## monoclinic Ag3MnCl2F6 (C2/m)
r²SCAN+U results
energy of formation: -1.6 eV/atom